DFT results

formula & symmetry & case & theory & result & experiment \\
\hline
SrCrRuP2 & I-4m2 & - & r2SCAN + spin-orbit coupling & Ru orbital magnetic moment (spin quantization axis along c) -0.002 Bohr magnetons; P orbital magnetic moment (spin quantization axis along c) 0.003 Bohr magnetons; orbital moment per Ru atom (M ∥ a) -0.005 Bohr magnetons; orbital moment per P atom (M ∥ a) 0.001 Bohr magnetons & - \\
CrV3Se6 & P-1, triclinic & at T = 600 K & r2SCAN & force from third-order IFCs as % of that from second-order IFCs at classical thermal displacements 28; four-phonon scattering as a percentage of all scattering of heat-carrying phonons 17; wave-like tunneling share of κ_L in percent 29 & - \\
SrCo2Si & P63/mmc & - & r2SCAN & real part of the relative permittivity at 633 nm 0.51; imaginary part of the relative permittivity at 633 nm 12 & - \\
CdI2-type cobalt dibromide & - & - & rVV10, Reuss's bound, as under hydrostatic pressure & bulk modulus K 24 GPa & bulk modulus = 24.9 GPa \\